First-principles data

AlN (Fm-3m), beryllium incorporated on the aluminum sublattice / r²SCAN with HSE06 band edges (remark: further charges may be stable) / (-/0) CTL above the VBM: 0.31 eV / (-/0) CTL below the CBM: 5.75 eV
coesite (SiO$_2$) (C2/c), copper interstitial defect / r²SCAN with HSE06 band edges (remark: further charges may be stable) / (+/2+) CTL above the VBM: 1.42 eV / (+/2+) CTL below the CBM: 6.29 eV
GaTeF (Pm), cobalt incorporated on the gallium sublattice, 1b (0.14, 0.5, 0.52) / HSE06 / (-/0) CTL above the VBM: 0.40 eV / (-/0) CTL below the CBM: 2.48 eV
orthorhombic Sb$_2$Se$_3$ (Pnma), missing selenium atom, Wyck. 4c, x/a = 0.21, y/b = 0.25, z/c = 0.31 / r²SCAN+rVV10 with HSE06 band edges (remark: further charges may be stable) / (0/2+) CTL above the VBM: 0.90 eV / (0/2+) CTL below the CBM: 0.50 eV
Ca2Ge7O16 (P-4b2), O vacancy, site 8i at 0.0 0.38 0.25 / DD-RSH-CAM (remark: further charges may be stable) / (0/2+) CTL above the VBM: 4.54 eV / (0/2+) CTL below the CBM: 2.80 eV
CdAlSbTe (R3m), missing antimony atom / DD-RSH-CAM (remark: further charges may be stable) / (3-/2-) CTL above the VBM: 1.74 eV / (3-/2-) CTL below the CBM: 0.23 eV
CaTiTeO$_6$ (P312), aluminum incorporated on the titanium sublattice / HSE06 / (-/0) CTL above the VBM: 1.03 eV / (-/0) CTL below the CBM: 3.27 eV
Ca$_3$In$_2$As$_4$ (Pnnm), carbon incorporated on the arsenic sublattice, at (x, y, z) = (0.26, 0.57, 0), Wyckoff 4g / r²SCAN+rVV10 with HSE06 band edges / (-/0) CTL above the VBM: 0.01 eV / (-/0) CTL below the CBM: 0.86 eV
amorphous ZrSiO (atomic ratio Zr:Si:O = 16.7:16.7:66.7), arsenic incorporated on the silicon site, site-to-site average / r2SCAN (remark: the same calculation in HSE06 failed its lab check; a learned potential made the glass) / (0/+) CTL above the VBM: 2.97 eV / (-/0) CTL above the VBM: 1.28 eV / (-/+) CTL above the VBM: 2.13 eV
hexagonal La$_2$O$_3$ (P-3m1), gold incorporated on the lanthanum sublattice / HSE06 / (3+/4+) CTL above the VBM: 0.33 eV / (3+/4+) CTL below the CBM: 4.95 eV / (2+/3+) CTL above the VBM: 0.74 eV / (2+/3+) CTL below the CBM: 4.54 eV / (0/2+) CTL above the VBM: 1.27 eV / (0/2+) CTL below the CBM: 4.01 eV
B8 BaO, chlorine incorporated on the oxygen sublattice / HSE06 (remark: further charges may be stable) / (0/+) CTL above the VBM: 3.79 eV / (0/+) CTL below the CBM: 0.02 eV
SrZr$_4$(AsO$_4$)$_6$ (R-3), missing oxygen atom, crystallographic site 18f, atomic coordinates (0.01, 0.18, 0.09) / DD-RSH-CAM / (0/2+) CTL above the VBM: 4.43 eV / (0/2+) CTL below the CBM: 4.55 eV
AgAlSiSe$_4$ (I-4), missing aluminum atom / r²SCAN+rVV10 with HSE06 band edges (remark: further charges may be stable) / (+/2+) CTL above the VBM: 0.30 eV / (+/2+) CTL below the CBM: 2.64 eV / (-/+) CTL above the VBM: 0.43 eV / (-/+) CTL below the CBM: 2.50 eV / (3-/2-) CTL above the VBM: 1.75 eV / (3-/2-) CTL below the CBM: 1.19 eV
LaSbS$_2$Br$_2$ (P2$_1$/c), missing lanthanum atom, 4e Wyckoff site, (x, y, z) = (0.38, 0.62, 0.26) / HSE06 (remark: further charges may be stable) / (-/+) CTL above the VBM: 0.75 eV / (-/+) CTL below the CBM: 2.24 eV / (3-/-) CTL above the VBM: 1.74 eV / (3-/-) CTL below the CBM: 1.25 eV
Ge$_2$SiO$_6$ (C2/c), aluminum incorporated on the silicon sublattice / HSE06 (remark: further charges may be stable) / (-/0) CTL above the VBM: 1.45 eV / (-/0) CTL below the CBM: 4.46 eV
2H-WSe$_2$, silicon incorporated on the selenium sublattice / HSE06 / (-/0) CTL above the VBM: 0.67 eV / (-/0) CTL below the CBM: 0.85 eV / (2-/-) CTL above the VBM: 1.43 eV / (2-/-) CTL below the CBM: 0.09 eV
Ba$_2$Zr$_7$O$_{16}$ (R-3), manganese incorporated on the zirconium sublattice, site at 0 0 0, multiplicity 3, Wyckoff letter a / HSE06 (remark: further charges may be stable) / (0/2+) CTL above the VBM: 0.62 eV / (0/2+) CTL below the CBM: 4.80 eV / (-/0) CTL above the VBM: 2.26 eV / (-/0) CTL below the CBM: 3.17 eV / (2-/-) CTL above the VBM: 3.01 eV / (2-/-) CTL below the CBM: 2.42 eV
monoclinic Ga$_2$S$_3$ (Cc), tin incorporated on the gallium sublattice, site at 0 0.07 0, multiplicity 4, Wyckoff letter a / r²SCAN with HSE06 band edges / (0/+) CTL above the VBM: 1.75 eV / (0/+) CTL below the CBM: 1.20 eV / (-/0) CTL above the VBM: 1.94 eV / (-/0) CTL below the CBM: 1.00 eV
Y4Ti3GeO14 (R-3m), interstitial H / r²SCAN with HSE06 band edges / (-/+) CTL above the VBM: 3.51 eV / (-/+) CTL below the CBM: 0.98 eV
Cu$_2$MgO$_4$ (I4$_1$/a), carbon incorporated on the oxygen sublattice / r²SCAN with HSE06 band edges (remark: further charges may be stable) / (+/3+) CTL above the VBM: 1.15 eV / (+/3+) CTL below the CBM: 0.97 eV
monoclinic Cu$_2$GeS$_3$ (Cc), missing copper atom, site at 0 0.08 0, multiplicity 4, Wyckoff letter a / r²SCAN with HSE06 band edges / (-/0) CTL above the VBM: 0.06 eV / (-/0) CTL below the CBM: 1.14 eV
ZrMo$_2$O$_8$ (C2/m), fluorine incorporated on the oxygen sublattice, 4i site at (0.39, 0, 0.63) / HSE06 (remark: further charges may be stable) / (0/+) CTL above the VBM: 3.56 eV / (0/+) CTL below the CBM: 0.86 eV
B2AsP (P-4m2), O on P's site / DD-RSH-CAM / (0/+) CTL above the VBM: 0.61 eV / (0/+) CTL below the CBM: 1.17 eV
IrSbP (P2$_1$/c), silicon incorporated on the phosphorus sublattice / HSE06 / (-/0) CTL above the VBM: 0.01 eV / (-/0) CTL below the CBM: 1.45 eV